Simulation summary

La3Ni2Sn4 (C2/m) by r²SCAN -> volume of the conventional unit cell 457.0 Å³, number of formula units Z 2, volume per atom 25.39 Å³
C2HfTa (P4/mmm) by PET-OMat-S (machine-learned potential) -> cell volume (Z = 1) 47.19 Å³, volume per atom 11.80 Å³
Au3Pd5 (I4/mmm) by EAM (force field) -> conventional cell volume 248.9 Å³, number of atoms in the cell 16
BeCd2ZnS4 (R3m) by HSE06 -> unit cell volume (hexagonal axes) 507.5 Å³, number of formula units Z 3
V3Co7 (C2/m) by MEAM (force field) -> unit-cell volume 225.5 Å³, number of atoms in the cell 20
Mg14NiP32SiSn16 (P1) by r2SCANh -> unit cell volume 1556 Å³, number of atoms in the cell 64
Ba2Mg4PbSn3 (P-4m2) by PET-OMat-S (machine-learned potential) -> conventional cell volume (Z = 1) 301.8 Å³
VCo3B2 (P6/mmm) by PBEsol -> cell volume (Z = 1) 55.48 Å³
Ba2PPd6Sb (R-3m) by r²SCAN -> unit cell volume (hexagonal axes) 665.7 Å³, number of formula units Z 3
CaMg2Pd2 (I4/mmm) by HSE06 -> unit cell volume (Z = 2) 211.6 Å³, volume per atom 21.16 Å³
Pt3Rh2Sc4 (C2/m) by r²SCAN -> unit cell volume (18 atoms) 303.7 Å³, volume per atom 16.87 Å³
CGe8Pb (R3m) by r²SCAN -> unit cell volume (hexagonal axes, Z = 3) 668.0 Å³
CMn5P2 (Pmna) by r2SCAN+rVV10 -> volume of the unit cell 412.5 Å³, number of formula units Z 4, volume per atom 12.89 Å³
NiRhCu8 (P2/m) by HSE06 -> volume of the conventional unit cell 119.7 Å³, number of formula units Z 1
ThSi2-type YSi2 (I41/amd) by TM -> unit-cell volume 223.7 Å³, number of atoms in the cell 12
chromium phosphide (P-6m2) by r²SCAN -> unit-cell volume 24.20 Å³, number of formula units Z 1, volume per atom 12.10 Å³